formula & space group & theory & remark & result \\
\hline
ReO2Br2 & I4/mmm & r2SCAN+rVV10 & - & magnetic moment per formula unit 0.00 μB \\
hexagonal InNiCl$_3$ & P6$_3$/mmc, No. 194 & r2SCAN+U+rVV10 & - & magnetic moment 0.00 μB/formula unit \\
tetragonal Ru$_5$Zr$_2$Si$_2$Sb & P4/mbm, No. 127 & r2SCAN & - & total magnetic moment 0.29 μB per formula unit \\
trigonal NdLaO$_3$ & P3m1, No. 156 & PBEsol0 & other calculations of this phase find no net moment & total spin moment 3.0 μB/formula unit \\
monoclinic V$_6$O$_{13}$ & C2/m, No. 12 & r2SCAN+U & - & total spin moment 4.00 μB/formula unit \\
BaInSn & P-6m2 & r2SCAN & - & magnetic moment 0.00 μB per formula unit \\
rhombohedral BiLa$_6$S$_7$ & R3, No. 146 & r2SCAN & - & magnetic moment 0.00 μB per formula unit \\
tetragonal CoZr$_2$ & I4/mcm, No. 140 & r2SCAN & - & net magnetic moment per formula unit 0.00 μB \\
rhombohedral NpU$_3$Rb$_3$S$_8$ & R$\bar{3}$m, No. 166 & r2SCAN+rVV10 & - & net moment per formula unit 12.0 μB \\
rhombohedral TlPrTe$_2$ & R$\bar{3}$m, No. 166 & r2SCAN+SOC & other calculations of this phase find no net moment & total spin moment 2.05 μB per formula unit \\
ThTe2 & Pnma & r2SCAN+rVV10 & - & total spin moment per formula unit 0.00 μB \\
rhombohedral Mn$_6$LuNaO$_8$ & R3, No. 146 & r2SCAN & - & net moment per formula unit 0.00 μB \\